First-principles data

Q: What does r²SCAN give for Rb3AuH6 (I4/mmm)?
A: The unit cell volume is 406.0 Å³ and the number of atoms in the cell is 20.

Task: estimate the TM result for bismuth antimonide (R3m).
Answer: unit cell volume (hexagonal axes) 192.6 Å³ and number of atoms in the cell 6

Task: estimate the r²SCAN+rVV10 result for LuCBr (C2/m).
Answer: unit cell volume (Z = 4) 240.1 Å³ and volume per atom 20.01 Å³

Task: estimate the PBEsol result for CaCd (Pnma).
Answer: unit cell volume (8 atoms) 228.8 Å³

Task: estimate the MACE-MPA-0 (machine-learned potential) result for FePtSe2 (P-3m1).
Answer: unit cell volume 69.84 Å³ and number of atoms in the cell 4

Q: What does PBE+U give for ErGdMn12P7 (P-6)?
A: The unit cell volume is 268.8 Å³, the number of formula units Z is 1 and the volume per atom is 12.80 Å³.

Task: estimate the SevenNet-0 (machine-learned potential) result for SrMgGa3 (I-4m2).
Answer: unit cell volume (Z = 2) 225.8 Å³ and volume per atom 22.58 Å³

Task: estimate the HSE06 result for Cu2RhGeSe4 (I-42m).
Answer: unit cell volume (Z = 2) 353.9 Å³

Task: estimate the rev-vdW-DF2 result for ScGeBiTe4 (R3m).
Answer: unit cell volume (hexagonal axes, 21 atoms) 641.4 Å³

Task: estimate the PBEsol result for SnO2 (Pnma).
Answer: unit cell volume 140.5 Å³, number of atoms in the cell 12 and volume per atom 11.71 Å³

Task: estimate the MACE-MPA-0 (machine-learned potential) result for titanium monosilicide (P213).
Answer: unit cell volume 122.4 Å³, number of formula units Z 4 and volume per atom 15.30 Å³

Task: estimate the r²SCAN+rVV10 result for Ca2Y2Sb2O (I4/mmm).
Answer: unit cell volume (14 atoms) 335.4 Å³

Q: What does r²SCAN give for Zr2BS (P63/mmc)?
A: The unit cell volume (8 atoms) is 132.3 Å³ and the volume per atom is 16.54 Å³.

Task: estimate the r²SCAN+U result for CsFeO3 (P63/mmc).
Answer: unit cell volume 170.0 Å³, number of atoms in the cell 10 and volume per atom 17.00 Å³

Q: What does r²SCAN+rVV10 give for NiAs-type MgPo (P63/mmc)?
A: The unit cell volume is 113.8 Å³, the number of formula units Z is 2 and the volume per atom is 28.46 Å³.

Q: What does r²SCAN+U give for La3Ga3Cr2O12 (Ia-3d)?
A: The unit cell volume is 2030 Å³ and the number of formula units Z is 8.

Task: estimate the PBEsol result for HfMnIr (Imma).
Answer: unit cell volume (12 atoms) 182.3 Å³

Q: What does rigid-ion Morse (force field) give for TiSi2O6 (C2)?
A: The unit cell volume is 258.5 Å³ and the number of atoms in the cell is 18.

Q: What does revPBE give for PdNi3Ge4 (Pm)?
A: The unit cell volume is 118.9 Å³ and the number of formula units Z is 1.

Task: estimate the r²SCAN result for ZrTi3C4 (I4/mmm).
Answer: unit cell volume 174.9 Å³ and number of formula units Z 2

Q: What does r²SCAN+rVV10 give for SnWO3 (P-1)?
A: The unit cell volume (Z = 2) is 153.4 Å³ and the volume per atom is 15.34 Å³.

Task: estimate the r²SCAN result for Pt5Au4 (I4/mmm).
Answer: unit cell volume 291.8 Å³ and number of formula units Z 2

Q: What does r²SCAN+D3(BJ) give for bromine (I4/mmm)?
A: The unit cell volume (2 atoms) is 56.91 Å³.

Task: estimate the PBE result for Na3AgC2O6 (P-6m2).
Answer: unit cell volume (12 atoms) 155.4 Å³

Q: What does PET-OMat-S (machine-learned potential) give for CoRh3As4 (Pm)?
A: The unit cell volume (8 atoms) is 123.0 Å³ and the volume per atom is 15.37 Å³.

Task: estimate the r²SCAN result for BaCdOPo (P63mc).
Answer: unit cell volume 237.4 Å³ and number of atoms in the cell 8

Task: estimate the r²SCAN result for Ga5AlSb4As2 (Cm).
Answer: unit cell volume (24 atoms) 644.1 Å³

Task: estimate the LAK result for B2 VRu (Pm-3m).
Answer: unit cell volume (Z = 1) 27.75 Å³

Q: What does r²SCAN give for RhZn2Ge (P63/mmc)?
A: The unit cell volume is 121.3 Å³, the number of formula units Z is 2 and the volume per atom is 15.16 Å³.

Task: estimate the PBEsol result for MgZn2S3 (P63mc).
Answer: unit cell volume (Z = 2) 243.6 Å³

Q: What does r²SCAN+rVV10 give for PdPtSi (P4/nmm)?
A: The unit cell volume is 89.34 Å³ and the number of atoms in the cell is 6.

Q: What does PBEsol give for TiWO5 (P21)?
A: The unit cell volume is 163.2 Å³ and the number of formula units Z is 2.